* TiSe5 in Cmcm: rev-vdW-DF2 depth of the highest occupied state below the vacuum level in an isolated layer 4.92 eV, work function difference ΔΦ between the two faces of a free-standing layer 0.00 eV, calculated Eg(monolayer) − Eg(bulk) 0.00 eV, net magnetic moment per unit area of a freestanding monolayer 0 μB per nm²